Crystal	Space group	System	Theory	Result
In2Ta3Se6 (indium tantalum selenide)	P-6m2, #187	-	r²SCAN+rVV10	V_zz(In) 5.94 ×10²¹ V/m²; indium electric field gradient (EFG) asymmetry parameter 0.00; In NQCC (absolute value) 111 MHz; highest ν_NQR(In) 18.5 MHz
Sc6As3TeS2	C2/m, #12	-	DFT-r2SCAN	avg. Im ε_inter for λ from 800 to 2500 nm 5.0
Cs2AgICl6	I4/mmm, #139	-	r²SCAN+rVV10	energy spacing of the two uppermost valence bands 0.00 eV
Na2AcYS4 (sodium actinium yttrium sulfide)	P2/m, #10	under an applied pressure of 3 GPa	r²SCAN+SOC	calculated energy gap 2.56 eV
Ba4MgSe5	R-3m	-	DFT-r2SCAN	cell parameter a 4.538 Å; c 55.68 Å; ρ 4.858 g cm⁻³; average nearest-neighbor distance 3.185 Å
Ba2Sn(OH)8	P21/c, #14	-	DFT-r2SCAN	calculated energy gap 4.51 eV
Zr4BiAs2P	P-6m2, #187	-	DFT-r2SCAN	elastic modulus c11 178 GPa; elastic modulus c12 78.2 GPa; elastic modulus c13 90.8 GPa; elastic modulus c33 198 GPa; elastic modulus c44 105 GPa
intermetallic Cu7Ag	P4/mmm, #123	-	DFT-r2SCAN	lightness (L*) 85; CIELAB red-green coordinate a* 1; CIE b* 9; CIELAB chroma C* 9